Task: estimate the r²SCAN result for AlAuPt₂ (space group P4/mmm, No. 123).
Answer: electric field gradient (EFG) V_zz at aluminum nuclei -0.58 ×10²¹ V/m², asymmetry parameter of the electric field gradient at Al 0.00, magnitude of the Al quadrupole coupling constant 2.04 MHz and frequency of the uppermost Al NQR line 0.613 MHz

Q: What does r²SCAN+U give for Cu₃SmPb₂Sr₂O₈ (space group P4/mmm, No. 123)?
A: The heat of formation is -1.97 eV/atom.

Q: What does r²SCAN give for VSrHTeO₆ (space group P2₁/c, No. 14)?
A: The elastic stiffness C11 is 89.0 GPa, the elastic stiffness C12 is 28.3 GPa, the elastic stiffness C13 is 27.0 GPa, the elastic stiffness C22 is 128 GPa, the elastic stiffness C23 is 36.4 GPa and the elastic stiffness C33 is 55.6 GPa.

Task: estimate the r²SCAN result for Au₂Pd₆Re (space group C2/m, No. 12) (under biaxial strain of -0.5% in the (010) plane).
Answer: longest center-to-vertex distance in the Pd coordination polyhedron 2.919 Å and strain perpendicular to the (010) plane 0.697 %

Task: estimate the r²SCAN+rVV10 with HSE06 band edges result for Ag vacancy in AgIn2AsS2 (space group I-4m2) (in the growth that favours it most).
Answer: formation energy with the Fermi level at midgap 0.97 eV

Task: estimate the r²SCAN+rVV10 result for In₂LaRbCl₆ (space group R3, No. 146).
Answer: per-atom electron population of the occupied Rb(4p) states 6.0, Rb 4p-band center vs. VBM (occupied states) -9.70 eV, per-atom electron population of the occupied La(5d) states 1.5, per-atom electron population of the occupied La(4f) states 0.2, La 4f-band center vs. VBM (occupied states) -2.12 eV and per-atom electron population of the occupied In(5s) states 1.9

Q: What does r²SCAN+U give for CrSrNaO₄ (space group P2₁/m, No. 11)?
A: The shortest Cr–O distance is 1.66 Å, the shortest Na–O distance is 2.33 Å and the shortest Sr–O distance is 2.50 Å.

Q: What does SCAN give for Cs3RbI4 (space group Cmmm)?
A: The calculated bandgap energy is 4.36 eV.